When Mo$_2$PdB$_2$ (space group Pmmn) is calculated with r2SCAN, the net magnetic moment is 0.00 μB per formula unit.

We ran r2SCAN on Ni$_{47}$AuGe$_{16}$ (space group I4/mmm) and found that its total spin moment is 0.00 μB/formula unit.

We ran r2SCAN on HfTi$_2$N$_3$ (space group Immm) and found that its net magnetic moment is 0.00 μB per formula unit.

When cubic perovskite SrMnO$_3$ is calculated with AM05 (remark: not the ground state), the magnetic moment per formula unit is 3.00 μB.

When TiAl (space group Fd-3m) is calculated with r2SCAN (remark: another spin order may be lower), the total spin moment is 1.43 μB/formula unit.

We ran r²SCAN+rVV10 on Ba$_3$OTe$_2$ (space group Pnma) and found that its total magnetic moment per formula unit is 0.00 μB.

When orthorhombic FeAlO$_3$ is calculated with r²SCAN+U, the total spin moment per formula unit is 0.00 μB.

We ran r²SCAN+rVV10 on In3SeBr3 (space group Pmc21) and found that its magnetic moment is 0.00 μB/formula unit.

When MgCd$_2$Se$_3$ (space group Imm2) is calculated with r2SCAN, the magnetic moment is 0.00 μB per formula unit.

We ran r²SCAN+U on Li4FeWTe2O12 (space group P1) and found that its total magnetic moment per formula unit is 0.00 μB.

When Sc3TiFe8 (space group R3m) is calculated with r2SCAN, the net moment per formula unit is 13.54 μB.

We ran WC on Fe$_7$Al$_2$ (space group P-3m1) and found that its magnetic moment is 13.66 μB/formula unit.

We ran r2SCAN on K$_{12}$Au$_5$Bi (space group Immm) (remark: the magnetic order is undecided) and found that its total magnetic moment per formula unit is 1.04 μB.

We ran PBEsol on Li2NiW2O8 (space group P-1) (remark: other calculations of this phase find no net moment) and found that its total magnetic moment per formula unit is 2.00 μB.

When MnCdSeTe (space group P3m1) is calculated with revTPSS (remark: another spin order may be lower), the total magnetic moment per formula unit is 4.97 μB.

When Fe$_6$BP$_2$ (space group P-62m) is calculated with revTPSS, the magnetic moment is 11.35 μB/formula unit.

When Hf$_4$As$_8$O$_{27}$ (space group P2$_1$) is calculated with r2SCAN, the net magnetic moment is 0.00 μB/formula unit.

When Fe$_8$Pt (space group I4/mmm) is calculated with PBEsol, the total magnetic moment is 20.05 μB per formula unit.

When Rb3(CO3)F (space group R3m) is calculated with r²SCAN+rVV10, the magnetic moment per formula unit is 0.00 μB.

We ran PBE+U on Li$_3$NiCoMnO$_6$ (space group C2) (remark: in its own antiferromagnetic order) and found that its net moment is 0.00 μB/formula unit.

We ran mBEEF on K$_2$NaFeBr$_6$ (space group Fm-3m) (remark: not the ground state) and found that its total spin moment per formula unit is 5.0 μB.

When TaCo$_4$Zn (space group F-43m) is calculated with r2SCAN, the net moment per formula unit is 5.19 μB.

We ran r²SCAN+rVV10 on Ca(SCN)$_2$ (space group P4$_2$/nmc) and found that its net magnetic moment is 0.00 μB/formula unit.

When NaLiBa$_2$ (space group Pm-3m) is calculated with r2SCAN, the magnetic moment is 0.00 μB/formula unit.

When Ba$_2$CaRuSe$_6$ (space group I4/m) is calculated with mBEEF, the net magnetic moment is 0.00 μB per formula unit.

When Pt$_2$Ag (space group P-3m1) is calculated with r2SCAN, the net moment is 0.00 μB/formula unit.

We ran MS1 on PtNi6Au (space group P4/mmm) (remark: another spin order may be lower) and found that its net magnetic moment is 5.18 μB per formula unit.

We ran r²SCAN+U+rVV10 on RbTl$_2$CrBr$_6$ (space group R-3) and found that its magnetic moment per formula unit is 3.0 μB.

When Zr$_2$V$_4$Co$_3$C$_3$ (space group C2/c) is calculated with r2SCAN, the total magnetic moment per formula unit is 0.00 μB.

When Ca$_2$Y$_6$SbSe$_7$ (space group Fm-3m) is calculated with r2SCAN, the magnetic moment is 0.00 μB per formula unit.

When RbAuF$_4$ (space group I4/mcm) is calculated with r2SCAN, the total spin moment per formula unit is 0.00 μB.

We ran PBEsol+U on Ag2Cu2TeO6 (space group C2/m) and found that its magnetic moment is 0.00 μB per formula unit.